ordered Al₃Te₃.₅Se₀.₅ (Pm, monoclinic), at a pressure of 1.5 GPa
functional: r2SCAN+D3(BJ)
longest Al–neighbour distance in the first coordination sphere: 3.186 Å
relative volume change: -4.756 %